Simulation summary

r2SCAN + SOC gives electrons in Y3BiO3 in C2/m (remark: The undoped crystal's own electrons and holes change the coefficient by 10 μV/K or more up to 10¹⁹ per cm³ at 600 K and up to 10²⁰ at 900 K, and the second set's often at heavier doping and lower temperature too. Those values, of which some even have their sign reversed, hang on the gap, and on giving electrons and holes the same relaxation time. r2SCAN usually makes a gap too narrow. HSE06 gives these bands a gap of 0.70 eV) a highest power factor over relaxation time (300 K) of 14 ×10¹⁰ W/(m K² s), a highest power factor over relaxation time (600 K) of 21 ×10¹⁰ W/(m K² s) and a highest power factor over relaxation time (900 K) of 27 ×10¹⁰ W/(m K² s).
r2SCAN + SOC gives MoMnAs2 in Pmn21 a magnetic anisotropy constant of 0.91 MJ/m³, a magnetic anisotropy field of 4.1 T, a magnetic hardness parameter of 1.92, a bound on the energy product of 61 kJ/m³ and a spin magnetisation of 0.55 T.
r2SCAN predicts that orthorhombic Al₄GeS₇ in Pmn2₁ has an elastic constant (C11) of 52.8 GPa, an elastic constant (C12) of 19.1 GPa, an elastic constant (C13) of 7.3 GPa, an elastic constant (C22) of 56.8 GPa, an elastic constant (C23) of 8.0 GPa and an elastic constant (C33) of 55.6 GPa.
LDA predicts that monoclinic TiSrBaS₄ in P2₁/m (remark: doubtful: it includes the strain energy of another functional's geometry) has an energy of formation of -1.92 eV/atom.